Simulation summary

1. SiO2(001) [P4_12_12]/ZrO2(100) [Pca2_1] interface: r2SCAN+rVV10 interfacial work of separation 3.12 J m⁻², shortest interatomic distance across the interface 1.64 Å, interface dipole (ID) 1.41 eV
2. ordered Ta1.8Nb0.2O5 (I-4, #82): r2SCAN cohesive energy per atom with spin-orbit coupling (SOC) 7.21 eV/atom
3. HgIn2NpI6 (R3, #146): r2SCAN+U formation energy from the elements -0.74 eV/atom
4. Sc3IrPd2Sn3 (P-62m, #189): r2SCAN main component Vzz of the EFG tensor at Sc 0.87 ×10²¹ V/m², ηQ(Sc) 0.65, Sc quadrupolar coupling constant CQ (absolute value) 4.63 MHz, max. NQR freq. (Sc) 0.948 MHz, main component Vzz of the EFG tensor at Pd 13.1 ×10²¹ V/m², ηQ(Pd) 0.00